Q: What does hybrid DFT (HSE06) give for Nb3GaN (Cmcm)?
A: The unit cell volume is 286.7 Å³ and the number of formula units Z is 4.

Q: What does DFT (PBE) give for Er3MnC4 (Immm)?
A: The unit cell volume (Z = 2) is 212.8 Å³ and the volume per atom is 13.30 Å³.

Task: estimate the PET-MAD-S 1.6 (machine-learned potential) result for silver bifluoride (R-3m).
Answer: unit cell volume (hexagonal axes, Z = 3) 166.2 Å³

Q: What does DFT (r2SCAN) give for LaTiAgN (Cmcm)?
A: The unit cell volume is 292.5 Å³, the number of formula units Z is 4 and the volume per atom is 18.28 Å³.

Q: What does PBE+D3(BJ) give for ZrSSe (R3m)?
A: The unit cell volume (hexagonal axes) is 204.9 Å³, the number of formula units Z is 3 and the volume per atom is 22.77 Å³.

Task: estimate the DFT (r2SCAN) result for ScNaInHg (P4/nmm).
Answer: unit cell volume (8 atoms) 180.1 Å³

Q: What does DFT (r2SCAN) give for Hg2STe (Cm)?
A: The unit cell volume is 979.5 Å³ and the number of formula units Z is 8.

Q: What does r2SCAN+rVV10 give for SnSiO4 (P63mc)?
A: The unit cell volume is 265.7 Å³ and the number of formula units Z is 2.

Q: What does DFT (r2SCAN) give for SrZrIrAl (F-43m)?
A: The unit cell volume (Z = 4) is 311.0 Å³.

Q: What does HSE06+D3 give for Cd5(SH)S4Cl (Pm)?
A: The unit cell volume (12 atoms) is 282.7 Å³.

Q: What does HISS give for Pb2Fe2OS2F2 (I4/mmm)?
A: The unit cell volume is 300.5 Å³, the number of atoms in the cell is 18 and the volume per atom is 16.70 Å³.

Task: estimate the DFT (PBE) result for HfGeSi2O8 (C2).
Answer: unit cell volume 434.2 Å³ and number of atoms in the cell 24

Q: What does TM give for SrAlBi2 (P4/mmm)?
A: The unit cell volume (Z = 1) is 113.1 Å³.

Task: estimate the rSCAN result for B2PN (P-4m2).
Answer: unit cell volume (4 atoms) 34.64 Å³

Q: What does DFT (r2SCAN) give for PaPuN2Se (I4mm)?
A: The unit cell volume is 185.2 Å³, the number of atoms in the cell is 10 and the volume per atom is 18.52 Å³.

Task: estimate the DFT (PBEsol) result for PbSn2ZnS4 (Pmm2).
Answer: unit cell volume (8 atoms) 182.4 Å³

Task: estimate the PET-OMAD-S (machine-learned potential) result for AgAuCuSn (P3m1).
Answer: unit cell volume 76.25 Å³ and number of atoms in the cell 4

Q: What does HSE06+D3 give for PdSeO4 (C2/c)?
A: The unit cell volume is 339.4 Å³ and the number of formula units Z is 4.

Q: What does r2SCAN+U give for CeCuCl6 (P2/c)?
A: The unit cell volume is 406.7 Å³, the number of formula units Z is 2 and the volume per atom is 25.42 Å³.

Q: What does DFT (r2SCAN) give for NbSbO4 (Pna21)?
A: The unit cell volume (24 atoms) is 326.9 Å³.

Q: What does PET-OMat-S (machine-learned potential) give for PdPt2PTe (P21/m)?
A: The unit cell volume is 185.5 Å³, the number of formula units Z is 2 and the volume per atom is 18.55 Å³.

Q: What does DFT (r2SCAN) give for Sc4Ru2Sn5 (P2/m)?
A: The unit cell volume (11 atoms) is 234.6 Å³ and the volume per atom is 21.33 Å³.

Q: What does DFT (PBEsol) give for Ti6CN (P-31c)?
A: The unit cell volume is 220.0 Å³ and the number of atoms in the cell is 16.

Task: estimate the revPBE result for TaPt3 (P21/m).
Answer: unit cell volume (Z = 4) 257.4 Å³